Simulation summary

Formula, Theory, Energy relative to the starting structure [eV]
"Si: silicon with 4 O added and 1 Si removed, structure bcf387", r2SCAN, -1.63